At the r²SCAN level, Sr2IrN2 in I4/mmm, tetragonal shows a d_NN(Ir–N) of 1.85 Å and a d_NN(Sr–N) of 2.61 Å. According to r²SCAN, CaRu2Al10 in Cmcm, orthorhombic has an ε_2^inter(3 eV) of 20 and an ε_2^inter(5 eV) of 10. At the r²SCAN+rVV10 level, Th2RuCl2 in R-3m shows a d_NN(Th–Ru) of 2.82 Å and a d_NN(Th–Cl) of 3.01 Å. At the r²SCAN level, a (001)-oriented FeNi2 surface in C2/m, monoclinic (top layer half a layer of Ni, then Fe) shows a surface energy per unit area of 2.7 J m⁻². At the r²SCAN level, InHfF5 in Imm2, orthorhombic shows a calculated density of 4.325 g/cm^3, an avg. NN distance r_NN of 2.082 Å, a lattice parameter a of 7.828 Å, a b lattice parameter of 9.173 Å, a c of 4.153 Å and an average distance from the Hf site to its 6 nearest neighbors of 2.009 Å. At the r²SCAN level, In2RhS4 in Imma, orthorhombic (absolute temperature 300 K) (remark: metallic, and in good metals electrons carry most of the heat; the lattice part leaves out scattering by electrons, so may be too high) shows a lattice thermal conductivity along the a axis of 3.5 W m-1 K-1, a phonon thermal conductivity along b of 4.0 W m-1 K-1 and a phonon thermal conductivity parallel to c of 3.4 W m-1 K-1. According to PBEsol, RuPtO4 in Cmmm (at 2 GPa) has a cell volume per atom of 10 Å^3/atom. According to PBEsol+DMFT, NbW3 in Immm, orthorhombic has a calculated band gap of 0.0 eV.